DFT results

- BiGaS3 (Ama2): r2SCAN+rVV10 (remark: elastically unstable) elastic stiffness C44 -9.4 GPa, elastic stiffness C55 28.6 GPa, elastic stiffness C66 -10.9 GPa
- I-42d ZnSnSb2(110) on F-43m ScPdSb(110): r2SCAN+rVV10 with HSE06 band edges ΔEv (ZnSnSb2 relative to ScPdSb) -0.43 eV, ΔEc (ZnSnSb2 relative to ScPdSb) -0.47 eV
- Li3Cu2Au4 (C2/m): GGA-PBEsol volume per atom 14.4 Å^3/atom
- Ga2CuAsSe2 (I-4m2), V(Ga), in the growth that favours it most: r2SCAN with HSE06 band edges (remark: further charges may be stable) defect formation energy ΔHD,q (q = -1, EF = EV) 2.90 eV, defect formation energy ΔHD,q (q = -2, EF = EV) 3.13 eV, defect formation energy ΔHD,q (q = -3, EF = EV) 3.72 eV
- Bi6ZnO15P2 (C2), V(Bi), site 4c at 0.07 1.01 0.92: r2SCAN with HSE06 band edges (remark: further charges may be stable) unpaired-spin count for q = +2 1, unpaired-spin count for q = +1 2, unpaired-spin count for q = -3 0.00
- CaAlPO (Pmc21): r2SCAN meta-GGA average Bader volume of Ca 14.0 Å3, average Bader volume of Al 4.9 Å3, average Bader volume of P 39.8 Å3, average Bader volume of O 17.4 Å3
- CsCl-type YAg(110)/trigonal Ge2Sb2Te5(0001) stack: r2SCAN+rVV10 (remark: this method failed a lab check: work of separation) interfacial work of separation 1.32 J m-2
- Rb2Nb3Cl9 (C2/m): HSE06 hybrid DFT calculated energy band gap 1.54 eV
- V3RhS6 (P-1): r2SCAN meta-GGA volume per atom 16.7 Å^3/atom
- Pt7RhLa2P (Amm2): r2SCAN meta-GGA Vzz at the La nucleus 5.20 ×10²¹ V/m², (Vxx − Vyy)/Vzz at the La site 0.33, La quadrupolar coupling magnitude 25.9 MHz, highest pure quadrupole resonance frequency of lanthanum 5.49 MHz, Vzz at the Rh nucleus -6.16 ×10²¹ V/m², (Vxx − Vyy)/Vzz at the Rh site 0.38
- Al4As2O9 (Pbam): HSE06 hybrid DFT calculated energy band gap 5.23 eV
- TiZr2O6 (Pbcn): r2SCAN meta-GGA volume per atom 10.9 Å^3/atom